DFT results

| Crystal | Space group | Case | Theory | Remark | Result |
|---|---|---|---|---|---|
| U3O8 | P-62m, no. 189 | started as P-62m | DFT (r2SCAN) | - | magnetic moment per atom 0.18 μ_B/atom |
| ZrSnPt2Se8 | C2/m, no. 12 | - | OFR2 | doubtful: it includes the strain energy of another functional's geometry | energy relative to the ordered P2/m structure -16.68 meV per atom |
| Rb2K2MgBi2 | R-3m, no. 166 | - | SCAN | - | electron effective mass 0.17 m_e |
| ordered Mg0.5Cd0.5O | Cm, no. 8 | - | r2SCAN with spin–orbit coupling | - | undoped conductivity σ divided by scattering time τ at 900 K 0.0014 ×10¹⁸ per Ω m s |